compound, symmetry, system, method, longest center-to-vertex distance in the O coordination polyhedron [Å], perpendicular strain ε_⊥ along the (001) normal [%]
AlO4W, "C2/m, No. 12", ε_biax = +1% in the (001) plane, HSE06, 2.030, -0.959